Laboratory data

formula, source, cell volume V [Å³]
"CrSb (NiAs type, P63/mmc, Z = 2)", measured, 79.5